Simulation summary

* tetragonal B₂Co₅Mg₂Ti (No. 127): DFT-r2SCAN E above hull 158 meV atom⁻¹, cohesive energy 4.59 eV/atom, DOS(EF) 0.33 per eV per atom, band-structure Sommerfeld coefficient γ_band 7.7 mJ/(mol K²), ρ_calc 6.35 g/cm3